DFT (r2SCAN) run on NiIr2 [P-3m1, trigonal] finished: mean Bader charge (Ni) = 0.29 e, mean Bader charge (Ir) = -0.15 e